Simulation summary

[r²SCAN] Ni2AlSi (Fm-3m, No. 225): unit cell volume (Z = 4) = 178.4 Å³, volume per atom = 11.15 Å³
[r2SCAN+D3(BJ)] C2H4N2Se2 (P21/c): unit cell volume (Z = 2) = 268.4 Å³, volume per atom = 13.42 Å³
[PET-OMat-S (machine-learned potential)] ordered Mg0.5Zn0.5S0.5Se0.5 (P2/m, No. 10): unit cell volume = 150.0 Å³, number of atoms in the cell = 8, volume per atom = 18.75 Å³
[r2SCAN+D4] vacancy-ordered double perovskite Cs2TeI6: unit cell volume (36 atoms) = 1641 Å³
[r²SCAN] Si2P2H7 (P-1, No. 2): unit cell volume = 337.9 Å³, number of formula units Z = 2, volume per atom = 15.36 Å³
[r2SCAN+U] Li3MoF5 (Cm, No. 8): unit cell volume (18 atoms) = 206.1 Å³, volume per atom = 11.45 Å³
[HSE06] Zr3In2Ga (P4/mmm, No. 123): unit cell volume (Z = 1) = 124.6 Å³
[PBEsol] HfVCN (R3m, No. 160): unit cell volume (hexagonal axes) = 122.4 Å³, number of formula units Z = 3
[PBEsol] Sc3GaO6 (R3, No. 146): unit cell volume (hexagonal axes, 30 atoms) = 333.2 Å³
[r²SCAN] TaWB2 (Pm, No. 6): unit cell volume (4 atoms) = 43.14 Å³
[optB88-vdW] SrAl2HfO6 (R32, No. 155): unit cell volume (hexagonal axes, Z = 3) = 313.9 Å³
[PET-OMat-S (machine-learned potential)] Sr2ZnN2 (C2/m): unit cell volume = 389.1 Å³, number of atoms in the cell = 20, volume per atom = 19.46 Å³
[PBE] Au5Sb (R32, No. 155): unit cell volume (hexagonal axes, Z = 3) = 344.8 Å³
[r²SCAN] Cu3TaSe3S (R3m, No. 160): unit cell volume (hexagonal axes) = 533.3 Å³, number of atoms in the cell = 24, volume per atom = 22.22 Å³
[r²SCAN] CoPt8 (I4/mmm): unit cell volume (18 atoms) = 268.9 Å³
[SCAN] NiSn2P3 (Cm, No. 8): unit cell volume (Z = 4) = 522.2 Å³